Simulation summary

With GGA-PBEsol, we obtain for stannite Cu₂HgGeS₄ a conventional cell volume of 312.1 Å³, a number of atoms in the cell of 16 and a volume per atom of 19.51 Å³.
Calculations on SnSb2P2I2 [R3m] with PET-MAD-S 1.6 (machine-learned potential) yield a conventional cell volume (hexagonal axes) of 609.9 Å³ and a number of formula units Z of 3.
Calculations on hexagonal Zr₃ZnPtNiAl₃ [P6̄, No. 174] with GGA-PBEsol yield a conventional cell volume (Z = 1) of 150.0 Å³.
With r2SCANh, we obtain for monoclinic Y₄Bi₈Ta₃SbO₂₈ [P2/m, No. 10] a conventional cell volume (44 atoms) of 616.0 Å³ and a volume per atom of 14.00 Å³.
Calculations on rhombohedral Li₂Pt₃P [R3̄m, No. 166] with r²SCAN yield a conventional cell volume (hexagonal axes) of 272.7 Å³ and a number of atoms in the cell of 18.
With MACE-MPA-0 (machine-learned potential), we obtain for rhombohedral Y₂SeH₄ [R3̄m, No. 166] a conventional cell volume (hexagonal axes, Z = 3) of 266.8 Å³.
Calculations on monoclinic SrYAuS₃ [P2₁/m, No. 11] with GGA-PBEsol yield a conventional cell volume (12 atoms) of 271.9 Å³.
With GGA-PBEsol, we obtain for Ca2TiTaO6 [P4/mmm] a conventional cell volume (10 atoms) of 120.8 Å³ and a volume per atom of 12.08 Å³.
With GGA-PBEsol, we obtain for orthorhombic Al₂PAs [Ima2, No. 46] a conventional cell volume of 694.6 Å³ and a number of formula units Z of 8.
Calculations on tetragonal W₃In [P4/mmm, No. 123] with HISS yield a conventional cell volume of 67.60 Å³, a number of atoms in the cell of 4 and a volume per atom of 16.90 Å³.
With r²SCAN, we obtain for AcRuGe2 [Cmcm] a conventional cell volume (Z = 4) of 350.9 Å³ and a volume per atom of 21.93 Å³.
Calculations on orthorhombic Zr₂ZnO [Cmcm, No. 63] with GGA-PBEsol yield a conventional cell volume (Z = 4) of 240.3 Å³.
With GGA-PBE, we obtain for β′-CuZn a conventional cell volume (Z = 1) of 25.91 Å³.
Calculations on tetragonal LaAu₅ [P4/mmm, No. 123] with MS2 yield a conventional cell volume (6 atoms) of 118.5 Å³.
Calculations on cubic FeCo₂Ga [Fm3̄m, No. 225] with HSE yield a conventional cell volume of 191.6 Å³ and a number of formula units Z of 4.
Calculations on orthorhombic SrCaRh₂In₈ [Pmm2, No. 25] with GGA-PBEsol yield a conventional cell volume of 275.9 Å³ and a number of atoms in the cell of 12.